Simulation summary

At the r2SCAN level, rhombohedral Rh3Sc4 (R-3m) shows a dNN(Sc–Rh) of 2.73 Å.
According to G0W0 from r2SCAN, rhombohedral Ga2CdSiN4 (R-3) (start: r²SCAN) has a smallest direct quasiparticle gap from G0W0 on top of r2SCAN of 3.38 eV and a smallest vertical gap minus band gap by single-shot GW on r2SCAN orbitals of 0.02 eV.
According to r2SCAN, L12 TaIr3 (Pm-3m) has an interband part of Im ε(ω) at a photon energy of 0.5 eV of 4.0, an interband part of Im ε(ω) at a photon energy of 0.75 eV of 17, an interband part of Im ε(ω) at a photon energy of 1 eV of 25, an interband part of Im ε(ω) at a photon energy of 1.25 eV of 34, an interband part of Im ε(ω) at a photon energy of 1.5 eV of 24 and an interband part of Im ε(ω) at a photon energy of 2 eV of 26.
According to r2SCAN+rVV10, rhombohedral Sn3InTl3S8 (R-3m) has a ratio of absorption cross-section to particle volume for a small sphere suspended in water at wavelengths of 400 to 700 nm of 7.9 μm²/μm³ and a ratio of absorption cross-section to particle volume for a small sphere suspended in water at wavelengths of 700 to 1350 nm of 4.1 μm²/μm³.
According to r2SCAN, hexagonal AlZnTi4C2 (P-6m2) has a ratio of absorption cross-section to particle volume for a small sphere suspended in water at wavelengths of 400 to 700 nm of 14 μm²/μm³ and a ratio of absorption cross-section to particle volume for a small sphere suspended in water at wavelengths of 700 to 1350 nm of 6.7 μm²/μm³.
At the r2SCAN with spin–orbit coupling level, Zn(NH3)2Se4 (P21) (remark: The undoped crystal's own electrons and holes change the coefficient by 10 μV/K or more up to 10¹⁸ per cm³ at 900 K, and the second set's often at heavier doping and lower temperature too. Those values hang on the gap, and on giving electrons and holes the same relaxation time. r2SCAN usually makes a gap too narrow. HSE06 gives these bands a gap of 1.80 eV) shows a Seebeck coefficient at zero doping and T = 600 K of -645 uV/K and a Seebeck coefficient at zero doping and T = 900 K of -518 uV/K.
According to r2SCAN, Y2NiCu3Ga4 (P-4m2) has a Drude plasma energy ħΩ_p of 5.21 eV, a r.m.s. Fermi speed of 5.90 ×10⁵ m/s, a resistivity–mean free path product (ρλ) of 11.0 ×10⁻¹⁶ Ω m², a smallest intraband plasma frequency of 4.11 eV, a maximum plasma energy ħω_p of 5.67 eV and a ρλ along the most favorable axis of 9.21 ×10⁻¹⁶ Ω m².
At the r2SCAN+rVV10 level, monoclinic UBr2Cl2 (C2/m) shows a formation energy from the elements of -1.90 eV per atom. When UBr2Cl2 (phase not stated) is measured, the formation enthalpy is -907.9 kJ/mol (single crystal, 298.15 K, solution calorimetry).
At the r2SCAN+rVV10 level, rhombohedral MoBr6 (R-3) (under 8 GPa) shows a volume of 23.2 Å3/atom.
According to r2SCAN+rVV10, rhombohedral TiSc3Ag3Te8 (R-3m) has a mean atoms-in-molecules (AIM) charge on Ag of 0.32 e, a mean atoms-in-molecules (AIM) charge on Sc of 1.67 e, a mean atoms-in-molecules (AIM) charge on Ti of 1.57 e and a mean atoms-in-molecules (AIM) charge on Te of -0.94 e.
At the r2SCAN level, orthorhombic RhLaCa2 (Pnma) shows a Ca-3d N(EF) per eV per Ca atom of 0.32, a La-5d N(EF) per eV per La atom of 0.93, a La-4f N(EF) per eV per La atom of 0.035 and a Rh-4d N(EF) per eV per Rh atom of 0.17.
According to r2SCAN, tetragonal Ca4AsNSe (I4mm) (remark: signs depend on the cell's orientation) has a second-order non-linear optical coefficient d31 of -3.26 pm/V and a second-order non-linear optical coefficient d33 of 0.50 pm/V.
According to r2SCAN, the monoclinic Pd5Te2 (1 0 0) surface (C2/m) (12.4 Å thick layer) has an average nearest-neighbor distance of 2.625 Å, a vertical distance between the film's topmost and bottommost nuclei of 11.31 Å and a separation of the closest pair of atoms of 2.547 Å.
At the r2SCAN+rVV10 with HSE06 band edges level, BiCuS2(001) contacted by Ti(10-10) (remark: this method failed a lab check: a barrier's change between two metals on one substrate) shows a φBp of 0.87 eV.
According to r2SCAN+rVV10, monoclinic Hf2MnNa2Te6 (C2/m) has a Weiss temperature θW of -25 K.
At the r2SCAN+rVV10 level, the trigonal Al3YCl12 (10-12) surface (P3112) (Cl termination above 2 Cl, from the bulk band edges) shows a VBM depth below vacuum of 8.41 eV.
According to r2SCAN, orthorhombic TiNd2O5 (T/K = 300) has a lattice component of thermal conductivity (κl) of 5.6 W/mK, a kL (no isotope scattering) of 5.7 W/mK, a κL at 100 nm grain size of 3.4 W/mK, a lattice thermal diffusivity αL of 2.6 mm²/s, a volumetric specific heat at constant volume of 2.20 MJ/(m³ K) and a heat-capacity-weighted anharmonic phonon linewidth as a percentage of frequency of 2.4.
At the r2SCAN shifted to the HSE06 gap level, CoPSe (Pca21) shows a theoretical absorption onset relative to the band gap of 0.45 eV, a threshold energy for direct absorption of 10 per micrometer of 2.29 eV, a direct absorption coefficient at 589 nm of 0.00 per μm and a limiting efficiency of a 0.5-micrometre-thick solar cell based on the direct absorption spectrum of 14.7 %.
According to M08-HX, NaSnCl3 (Cmc21) (on the lattice of NaSnBr3) has a theoretical minimum direct band gap of 5.667 eV.
According to WC, Ti3Sb (Cmcm) has a density of states N(E) averaged over approximately EF ± 0.2 eV of 1.156 states/eV per atom.
At the r2SCAN level, orthorhombic NbLa3O7 (Cmcm) shows a theoretical Eg (direct) of 3.49 eV.
At the r2SCAN level, La3Fe2Al3 (C2/m) shows a compression modulus of 55 GPa.
According to HSE06 with spin–orbit coupling, the interface of CdS0.75Te0.25 with In0.5Al0.1875Ga0.3125As on InP(110) (remark: this method failed a lab check: barrier for electrons) has a CBO (second layer − the first layer) of 0.113 eV.
At the r2SCAN level, orthorhombic Ga2Zn3Ag7 (Fmmm) shows a volume of 16.3 Å3/atom.